Calculated properties

Compound; Functional; Energy at the saddle point on the oxide surface [eV]; Reaction energy on oxide [eV]; Base-10 logarithm of the selectivity for oxide
SiMe3(NHtBu), 150 °C; PySCF (B3LYP, small basis); 0.67; -0.81; 11.9